Within HSE06 with spin–orbit coupling, hole-type charge carriers in Ba$_{3}$SeS$_{2}$ (space group Immm, orthorhombic) is found to have a S (600 K, doping 1e+18 cm⁻³) of 709 μV/K, a S (600 K, doping 1e+19 cm⁻³) of 511 μV/K, a S (600 K, doping 1e+20 cm⁻³) of 318 μV/K and a S (600 K, doping 1e+21 cm⁻³) of 146 μV/K.
Within r2SCAN with spin–orbit coupling, conduction-band electrons in YAg$_{3}$P$_{2}$S$_{8}$ (space group C2/c, monoclinic) is found to have a S (600 K, doping 1e+18 cm⁻³) of -662 μV/K, a S (600 K, doping 1e+19 cm⁻³) of -465 μV/K, a S (600 K, doping 1e+20 cm⁻³) of -272 μV/K and a S (600 K, doping 1e+21 cm⁻³) of -97 μV/K.
Within HSE06 with spin–orbit coupling, conduction-band electrons in MgSn(BO$_{3}$)$_{2}$ (space group R$\bar{3}$, rhombohedral) is found to have a S (600 K, doping 1e+18 cm⁻³) of -548 μV/K, a S (600 K, doping 1e+19 cm⁻³) of -351 μV/K, a S (600 K, doping 1e+20 cm⁻³) of -168 μV/K and a S (600 K, doping 1e+21 cm⁻³) of -55 μV/K.
Conduction-band electrons in Na$_{2}$S$_{2}$O$_{8}$ (space group P$\bar{1}$, triclinic) was studied in r2SCAN with spin–orbit coupling (remark: The electrons are so heavy that they may hop rather than move in bands, which the calculation assumes), where its S (600 K, doping 1e+18 cm⁻³) equals -800 μV/K, its S (600 K, doping 1e+19 cm⁻³) equals -602 μV/K, its S (600 K, doping 1e+20 cm⁻³) equals -403 μV/K and its S (600 K, doping 1e+21 cm⁻³) equals -199 μV/K.
Within HSE, electrons in half-Heusler ErAuSn (space group F-43m) is found to have a S (600 K, doping 1e+18 cm⁻³) of -11 μV/K, a S (600 K, doping 1e+19 cm⁻³) of -108 μV/K, a S (600 K, doping 1e+20 cm⁻³) of -197 μV/K and a S (600 K, doping 1e+21 cm⁻³) of -60 μV/K.
Within r2SCAN with spin–orbit coupling, conduction-band electrons in Th$_{3}$P$_{4}$ (space group I$\bar{4}$3d, cubic) (remark: The undoped crystal's own electrons and holes change the coefficient by 10 μV/K or more up to 10¹⁹ per cm³ at 600 K and up to 10¹⁹ at 900 K, and the second set's often at heavier doping and lower temperature too. Those values hang on the gap, and on giving electrons and holes the same relaxation time. r2SCAN usually makes a gap too narrow. HSE06 gives these bands a gap of 0.55 eV) is found to have a S (600 K, doping 1e+18 cm⁻³) of -211 μV/K, a S (600 K, doping 1e+19 cm⁻³) of -299 μV/K, a S (600 K, doping 1e+20 cm⁻³) of -139 μV/K and a S (600 K, doping 1e+21 cm⁻³) of -61 μV/K.
Within r2SCAN with spin–orbit coupling, hole-type charge carriers in TlNbOBr$_{4}$ (space group C2, monoclinic) is found to have a S (600 K, doping 1e+18 cm⁻³) of 578 μV/K, a S (600 K, doping 1e+19 cm⁻³) of 381 μV/K, a S (600 K, doping 1e+20 cm⁻³) of 200 μV/K and a S (600 K, doping 1e+21 cm⁻³) of 83 μV/K.
Hole-type charge carriers in AgTeSe$_{3}$ (space group C2/m, monoclinic) was studied in HSE06 with spin–orbit coupling, where its S (600 K, doping 1e+18 cm⁻³) equals -93 μV/K, its S (600 K, doping 1e+19 cm⁻³) equals 50 μV/K, its S (600 K, doping 1e+20 cm⁻³) equals 202 μV/K and its S (600 K, doping 1e+21 cm⁻³) equals 40 μV/K.
Conduction-band electrons in AgGeSiP$_{3}$ (space group Cm, monoclinic) was studied in HSE06 with spin–orbit coupling, where its S (600 K, doping 1e+18 cm⁻³) equals -180 μV/K, its S (600 K, doping 1e+19 cm⁻³) equals -344 μV/K, its S (600 K, doping 1e+20 cm⁻³) equals -205 μV/K and its S (600 K, doping 1e+21 cm⁻³) equals -85 μV/K.
Conduction-band electrons in CaZnSn (space group P6$_{3}$mc, hexagonal) was studied in r2SCAN with spin–orbit coupling (remark: The undoped crystal's own electrons and holes change the coefficient by 10 μV/K or more up to 10²⁰ per cm³ at 300 K, up to 10²¹ at 600 K and up to 10²¹ at 900 K, and the second set's often at heavier doping and lower temperature too. Those values hang on the overlap, and on giving electrons and holes the same relaxation time. r2SCAN can close a real gap), where its S (600 K, doping 1e+18 cm⁻³) equals -30 μV/K, its S (600 K, doping 1e+19 cm⁻³) equals -30 μV/K, its S (600 K, doping 1e+20 cm⁻³) equals -35 μV/K and its S (600 K, doping 1e+21 cm⁻³) equals -45 μV/K.
Conduction-band electrons in zincblende AgI was studied in r2SCAN with spin–orbit coupling, where its S (600 K, doping 1e+18 cm⁻³) equals -380 μV/K, its S (600 K, doping 1e+19 cm⁻³) equals -193 μV/K and its S (600 K, doping 1e+20 cm⁻³) equals -63 μV/K.
Within r2SCAN with spin–orbit coupling, conduction-band electrons in Ba$_{2}$CdUO$_{6}$ (space group Fm$\bar{3}$m, cubic) (remark: The undoped crystal's own electrons and holes change the coefficient by 10 μV/K or more up to 10¹⁹ per cm³ at 900 K, and the second set's often at heavier doping and lower temperature too. Those values, of which some even have their sign reversed, hang on the gap, and on giving electrons and holes the same relaxation time. r2SCAN usually makes a gap too narrow. HSE06 gives these bands a gap of 3.32 eV; The electrons are so heavy that they may hop rather than move in bands, which the calculation assumes) is found to have a S (600 K, doping 1e+18 cm⁻³) of -810 μV/K, a S (600 K, doping 1e+19 cm⁻³) of -611 μV/K, a S (600 K, doping 1e+20 cm⁻³) of -412 μV/K and a S (600 K, doping 1e+21 cm⁻³) of -207 μV/K.
Within r2SCAN with spin–orbit coupling, electrons in β-GaS (space group P63/mmc) is found to have a S (600 K, doping 1e+18 cm⁻³) of -642 μV/K, a S (600 K, doping 1e+19 cm⁻³) of -444 μV/K, a S (600 K, doping 1e+20 cm⁻³) of -250 μV/K and a S (600 K, doping 1e+21 cm⁻³) of -94 μV/K.
Within HSE06 with spin–orbit coupling, conduction-band electrons in Bi$_{4}$GeSe$_{7}$ (space group P$\bar{3}$m1, trigonal) is found to have a S (600 K, doping 1e+18 cm⁻³) of -198 μV/K, a S (600 K, doping 1e+19 cm⁻³) of -184 μV/K and a S (600 K, doping 1e+20 cm⁻³) of -73 μV/K.
Electrons in BiVO4 (space group Pbcn) was studied in r2SCAN with spin–orbit coupling, where its S (600 K, doping 1e+18 cm⁻³) equals -800 μV/K, its S (600 K, doping 1e+19 cm⁻³) equals -602 μV/K, its S (600 K, doping 1e+20 cm⁻³) equals -403 μV/K and its S (600 K, doping 1e+21 cm⁻³) equals -204 μV/K.
Conduction-band electrons in K$_{2}$PbP$_{4}$O$_{12}$ (space group I$\bar{4}$, tetragonal) was studied in r2SCAN with spin–orbit coupling, where its S (600 K, doping 1e+18 cm⁻³) equals -684 μV/K, its S (600 K, doping 1e+19 cm⁻³) equals -486 μV/K, its S (600 K, doping 1e+20 cm⁻³) equals -289 μV/K and its S (600 K, doping 1e+21 cm⁻³) equals -104 μV/K.
Conduction-band electrons in KBaPO$_{4}$ (space group Pnma, orthorhombic) was studied in r2SCAN with spin–orbit coupling, where its S (600 K, doping 1e+18 cm⁻³) equals -492 μV/K, its S (600 K, doping 1e+19 cm⁻³) equals -297 μV/K and its S (600 K, doping 1e+20 cm⁻³) equals -123 μV/K.
Conduction-band electrons in MgBeTe$_{2}$ (space group Pmn2$_{1}$, orthorhombic) was studied in HSE06 with spin–orbit coupling, where its S (600 K, doping 1e+18 cm⁻³) equals -500 μV/K, its S (600 K, doping 1e+19 cm⁻³) equals -308 μV/K, its S (600 K, doping 1e+20 cm⁻³) equals -155 μV/K and its S (600 K, doping 1e+21 cm⁻³) equals -56 μV/K.
Within r2SCAN with spin–orbit coupling, hole-type charge carriers in CuAlTeSe (space group Cc, monoclinic) is found to have a S (600 K, doping 1e+18 cm⁻³) of 592 μV/K, a S (600 K, doping 1e+19 cm⁻³) of 397 μV/K, a S (600 K, doping 1e+20 cm⁻³) of 227 μV/K and a S (600 K, doping 1e+21 cm⁻³) of 116 μV/K.
Within HSE06 with spin–orbit coupling, hole-type charge carriers in Sb$_{2}$O$_{3}$ (space group Pccn, orthorhombic) is found to have a S (600 K, doping 1e+18 cm⁻³) of 605 μV/K, a S (600 K, doping 1e+19 cm⁻³) of 408 μV/K, a S (600 K, doping 1e+20 cm⁻³) of 222 μV/K and a S (600 K, doping 1e+21 cm⁻³) of 95 μV/K.
Hole-type charge carriers in TlBr$_{2}$ (space group Pnna, orthorhombic) was studied in HSE06 with spin–orbit coupling, where its S (600 K, doping 1e+18 cm⁻³) equals 706 μV/K, its S (600 K, doping 1e+19 cm⁻³) equals 507 μV/K, its S (600 K, doping 1e+20 cm⁻³) equals 310 μV/K and its S (600 K, doping 1e+21 cm⁻³) equals 118 μV/K.
Within HSE06 with spin–orbit coupling, hole-type charge carriers in Ge$_{2}$OF$_{2}$ (space group C2/m, monoclinic) is found to have a S (600 K, doping 1e+18 cm⁻³) of 722 μV/K, a S (600 K, doping 1e+19 cm⁻³) of 524 μV/K, a S (600 K, doping 1e+20 cm⁻³) of 327 μV/K and a S (600 K, doping 1e+21 cm⁻³) of 140 μV/K.
Within r2SCAN with spin–orbit coupling, conduction-band electrons in LiZnSb (space group F$\bar{4}$3m, cubic) (remark: The undoped crystal's own electrons and holes change the coefficient by 10 μV/K or more up to 10¹⁸ per cm³ at 900 K, and the second set's often at heavier doping and lower temperature too. Those values hang on the gap, and on giving electrons and holes the same relaxation time. r2SCAN usually makes a gap too narrow. HSE06 gives these bands a gap of 1.17 eV) is found to have a S (600 K, doping 1e+18 cm⁻³) of -664 μV/K, a S (600 K, doping 1e+19 cm⁻³) of -466 μV/K, a S (600 K, doping 1e+20 cm⁻³) of -275 μV/K and a S (600 K, doping 1e+21 cm⁻³) of -124 μV/K.
Conduction-band electrons in ilmenite-type CuVO$_{3}$ (space group R$\bar{3}$, rhombohedral) was studied in HSE06 with spin–orbit coupling, where its S (600 K, doping 1e+18 cm⁻³) equals -824 μV/K, its S (600 K, doping 1e+19 cm⁻³) equals -625 μV/K, its S (600 K, doping 1e+20 cm⁻³) equals -427 μV/K and its S (600 K, doping 1e+21 cm⁻³) equals -232 μV/K.